Compound & Space group & Case & Theory & Result \\
\hline
Zr2V4TaMoGe4 & I4mm & on the lattice of Zr2Ti4TaMoGe4 & r²SCAN & electronic DOS in a window of about ±0.4 eV centered on the Fermi energy 0.544 states/eV per atom; shear modulus (VRH average) 65.46 GPa; Young's modulus E in the Hill approximation 168.9 GPa; single-crystal elastic constant C11 305.6 GPa; single-crystal elastic constant C12 26.62 GPa; single-crystal elastic constant C13 69.51 GPa \\
C$_6$H$_{14}$Cl$_3$N$_2$NaO$_8$ & P-1 & - & r2SCAN+rVV10 & band gap pressure coefficient 29.7 meV/GPa; calculated change in band gap per unit volumetric strain -0.58 eV; calculated logarithmic volume derivative of the minimum direct bandgap -0.08 eV; bulk modulus 19.6 GPa \\
CaMnF$_6$ (calcium manganese fluoride) & R-3 & -1.5% [0001] uniaxial strain & r²SCAN & magnetic moment per atom 0.38 μB/atom \\
Rb$_6$RaI$_8$ (rubidium radium iodide) & Fm-3m & - & r2SCAN+rVV10 & shortest Ra–I distance 3.52 Å; shortest Rb–I distance 3.66 Å \\
KV4O10 & Cmcm & - & r2SCAN+U & elastic modulus c$_{11}$ 242 GPa; elastic modulus c$_{12}$ 92.0 GPa; elastic modulus c$_{13}$ 38.3 GPa; elastic modulus c$_{22}$ 168 GPa; elastic modulus c$_{23}$ 36.1 GPa; elastic modulus c$_{33}$ 53.7 GPa \\
ScBiO4 & C2/c & - & HSE & V/N 11.9 Å³/atom \\
Ba2Sr3Ag2 & C2/m & - & r²SCAN & ħω_p 1.89 eV; √⟨v_F²⟩ 2.79 ×10⁵ m/s; λ × ρ$_0$ 42.0 ×10⁻¹⁶ Ω m²; ħω_p,min 1.78 eV; highest plasma frequency ω$_p$ in any direction 1.95 eV; electrical resistivity times electron mean free path (ρ·λ) for transport along the best axis 39.8 ×10⁻¹⁶ Ω m² \\
NiZrS$_2$ (nickel zirconium sulfide) & Pnma & - & r²SCAN & number of electrons in occupied 3d states per Ni atom 8.9; normalized first moment of the occupied Ni 3d projected density of states about E$_F$ -2.10 eV; number of electrons in occupied 4d states per Zr atom 2.9; number of electrons in occupied 3p states per S atom 4.6; normalized first moment of the occupied S 3p projected density of states about E$_F$ -4.97 eV \\
SrCu$_2$O$_3$ (strontium copper oxide) & Cmmm & - & r²SCAN & compliance coefficient S11 (0 K) 4.72 1/TPa; compliance coefficient S22 (0 K) 4.56 1/TPa; compliance coefficient S33 (0 K) 9.78 1/TPa; compliance coefficient S12 (0 K) -2.19 1/TPa; compliance coefficient S13 (0 K) -0.50 1/TPa; compliance coefficient S23 (0 K) -1.10 1/TPa \\
Fe2MnAl & P4mm & - & r²SCAN & interband ε$_2$ at 0.5 eV 31; interband ε$_2$ at 0.75 eV 50; interband ε$_2$ at 1 eV 34; interband ε$_2$ at 1.25 eV 28; interband ε$_2$ at 1.5 eV 22; interband ε$_2$ at 2 eV 21 \\
RbSc$_3$O$_5$ (rubidium scandium oxide) & Pnma & - & r²SCAN & m$_e$* 2.60 m0 \\
PdCrPaO$_6$ (palladium chromium protactinium oxide) & P-31c & - & r²SCAN & enthalpy of formation -2.18 eV/atom \\